- LiGd2SiB3O10 [P21, #4]: r²SCAN+U ΔSCF, scaled to measurement energy of Ce³⁺'s lowest 4f-5d absorption 3.42 eV, energy of Ce³⁺'s 5d-4f emission 3.23 eV